First-principles data

[r2SCAN+rVV10 and r2SCAN] CdZnTe2 in P3m1: electron Fröhlich coupling constant = 0.283, binding energy of the electron polaron = 6.4 meV, polaronic electron mass = 0.11 m0, hole Fröhlich coupling constant = 0.657, binding energy of the hole polaron = 15 meV, effective mass of the hole polaron = 0.82 m0
[r2SCAN] SrSiN2 in P2_1/c: electron Fröhlich coupling constant = 1.77, binding energy of the electron polaron = 98 meV, polaronic electron mass = 0.63 m0, hole Fröhlich coupling constant = 3.12, binding energy of the hole polaron = 172 meV, effective mass of the hole polaron = 2.6 m0
[r2SCAN] Y2RhSbO7 in Imma: electron Fröhlich coupling constant = 1.89, binding energy of the electron polaron = 110 meV, polaronic electron mass = 1.1 m0, hole Fröhlich coupling constant = 2.76, binding energy of the hole polaron = 164 meV, effective mass of the hole polaron = 3.0 m0
[r2SCAN] SrHfTeO6 in P-31c: electron Fröhlich coupling constant = 2.74, binding energy of the electron polaron = 162 meV, polaronic electron mass = 1.2 m0, hole Fröhlich coupling constant = 5.81, ⟨ħω_LO⟩ = 58 meV
[r2SCAN] Sr2Bi2O7 in Imma: electron Fröhlich coupling constant = 1.49, binding energy of the electron polaron = 70 meV, polaronic electron mass = 0.40 m0, ⟨ħω_LO⟩ = 46 meV
[r2SCAN+rVV10 and r2SCAN] silicon ditelluride in I-42d: electron Fröhlich coupling constant = 0.371, binding energy of the electron polaron = 9.3 meV, polaronic electron mass = 0.44 m0, hole Fröhlich coupling constant = 0.381, binding energy of the hole polaron = 9.6 meV, effective mass of the hole polaron = 0.45 m0
[r2SCAN] Na2BeSiO4 in P2_1/c: electron Fröhlich coupling constant = 2.52, binding energy of the electron polaron = 183 meV, polaronic electron mass = 0.81 m0, hole Fröhlich coupling constant = 8.40, ⟨ħω_LO⟩ = 70 meV
[r2SCAN] wurtzite-stannite copper cadmium germanium sulfide: electron Fröhlich coupling constant = 0.256, binding energy of the electron polaron = 8.1 meV, polaronic electron mass = 0.16 m0, hole Fröhlich coupling constant = 0.584, binding energy of the hole polaron = 19 meV, ⟨ħω_LO⟩ = 32 meV
[r2SCAN] Ag3Mg2F7 in I4/mmm: electron Fröhlich coupling constant = 4.47, binding energy of the electron polaron = 161 meV, polaronic electron mass = 1.5 m0, ⟨ħω_LO⟩ = 34 meV
[r2SCAN+rVV10 and r2SCAN] minyulite (KAl2(PO4)2F·4H2O): electron Fröhlich coupling constant = 2.59, binding energy of the electron polaron = 208 meV, polaronic electron mass = 0.95 m0, ⟨ħω_LO⟩ = 78 meV
[r2SCAN+rVV10 and r2SCAN] Zn(NO3)2·2H2O in P21/c: electron Fröhlich coupling constant = 8.48, hole Fröhlich coupling constant = 6.67, ⟨ħω_LO⟩ = 55 meV
[r2SCAN] LiErS2 in R-3m: electron Fröhlich coupling constant = 1.68, binding energy of the electron polaron = 74 meV, polaronic electron mass = 0.65 m0, hole Fröhlich coupling constant = 2.79, binding energy of the hole polaron = 124 meV, ⟨ħω_LO⟩ = 43 meV
[r2SCAN] CaAu2F8 in P4/mcc: electron Fröhlich coupling constant = 5.01, binding energy of the electron polaron = 230 meV, ⟨ħω_LO⟩ = 43 meV
[r2SCAN+rVV10 and r2SCAN] C24H20BRb in I-42m: electron Fröhlich coupling constant = 0.946, binding energy of the electron polaron = 28 meV, polaronic electron mass = 2.4 m0, ⟨ħω_LO⟩ = 30 meV
[r2SCAN] SrMg3SnN4 in Cm: electron Fröhlich coupling constant = 1.05, binding energy of the electron polaron = 48 meV, polaronic electron mass = 0.26 m0, hole Fröhlich coupling constant = 3.23, binding energy of the hole polaron = 157 meV, ⟨ħω_LO⟩ = 45 meV
[r2SCAN] SrGe(PO4)2 in C2/c: electron Fröhlich coupling constant = 2.97, binding energy of the electron polaron = 191 meV, polaronic electron mass = 1.2 m0, hole Fröhlich coupling constant = 5.65, ⟨ħω_LO⟩ = 62 meV
[r2SCAN] InAl3P4 in P-43m: electron Fröhlich coupling constant = 0.333, binding energy of the electron polaron = 18 meV, polaronic electron mass = 0.52 m0, hole Fröhlich coupling constant = 0.429, binding energy of the hole polaron = 23 meV
[r2SCAN] SnSb4O12 in I4/mmm: electron Fröhlich coupling constant = 1.31, binding energy of the electron polaron = 89 meV, polaronic electron mass = 0.41 m0, hole Fröhlich coupling constant = 4.92, binding energy of the hole polaron = 352 meV, ⟨ħω_LO⟩ = 67 meV
[r2SCAN] Na2Se2O7 in P-1: electron Fröhlich coupling constant = 3.24, binding energy of the electron polaron = 150 meV, polaronic electron mass = 1.3 m0, hole Fröhlich coupling constant = 10.5, ⟨ħω_LO⟩ = 44 meV
[r2SCAN] caesium oxalate in P2_1/c: electron Fröhlich coupling constant = 10.8, ⟨ħω_LO⟩ = 25 meV
[r2SCAN+rVV10 and r2SCAN] Ba2MgAl2As4 in C2/m: electron Fröhlich coupling constant = 0.897, binding energy of the electron polaron = 22 meV, polaronic electron mass = 0.40 m0, ⟨ħω_LO⟩ = 24 meV
[r2SCAN] SrAlO(BO3) in Pccn: electron Fröhlich coupling constant = 3.01, binding energy of the electron polaron = 167 meV, polaronic electron mass = 0.97 m0, ⟨ħω_LO⟩ = 53 meV
[r2SCAN] BaMg(SeO4)2 in R-3: electron Fröhlich coupling constant = 3.22, binding energy of the electron polaron = 140 meV, polaronic electron mass = 1.1 m0, hole Fröhlich coupling constant = 9.29, ⟨ħω_LO⟩ = 41 meV
[r2SCAN] AuO in P2_1/c: electron Fröhlich coupling constant = 0.139, binding energy of the electron polaron = 7.6 meV, polaronic electron mass = 0.90 m0, hole Fröhlich coupling constant = 0.119, binding energy of the hole polaron = 6.5 meV, effective mass of the hole polaron = 0.85 m0
[r2SCAN] zirconium(IV) selenide in P2_1/m: electron Fröhlich coupling constant = 0.543, binding energy of the electron polaron = 16 meV, polaronic electron mass = 0.46 m0, ⟨ħω_LO⟩ = 30 meV
[r2SCAN] monazite-type neodymium(III) arsenate: electron Fröhlich coupling constant = 2.29, binding energy of the electron polaron = 124 meV, polaronic electron mass = 0.75 m0, hole Fröhlich coupling constant = 7.48, ⟨ħω_LO⟩ = 52 meV
[r2SCAN] La6ZnGe2S14 in P3: electron Fröhlich coupling constant = 2.29, binding energy of the electron polaron = 66 meV, polaronic electron mass = 1.5 m0, hole Fröhlich coupling constant = 2.09, binding energy of the hole polaron = 62 meV, effective mass of the hole polaron = 1.4 m0
[r2SCAN] BiZn2SbO6 in R3: electron Fröhlich coupling constant = 2.00, binding energy of the electron polaron = 99 meV, polaronic electron mass = 0.59 m0, hole Fröhlich coupling constant = 3.81, binding energy of the hole polaron = 195 meV, effective mass of the hole polaron = 3.8 m0
[r2SCAN] tellurium(VI) oxide in P6_322: electron Fröhlich coupling constant = 0.855, binding energy of the electron polaron = 62 meV, polaronic electron mass = 0.28 m0, ⟨ħω_LO⟩ = 72 meV
[r2SCAN] BaIn2O4 in P2_1/m: electron Fröhlich coupling constant = 1.65, binding energy of the electron polaron = 93 meV, polaronic electron mass = 0.46 m0, hole Fröhlich coupling constant = 4.15, binding energy of the hole polaron = 244 meV
[r2SCAN+rVV10 and r2SCAN] K3Ag3As2 in R-3m: electron Fröhlich coupling constant = 0.896, binding energy of the electron polaron = 15 meV, polaronic electron mass = 0.32 m0, hole Fröhlich coupling constant = 1.31, binding energy of the hole polaron = 21 meV, effective mass of the hole polaron = 1.0 m0
[r2SCAN] BaLu2O4 in Pnma: electron Fröhlich coupling constant = 2.20, binding energy of the electron polaron = 144 meV, polaronic electron mass = 0.96 m0, ⟨ħω_LO⟩ = 64 meV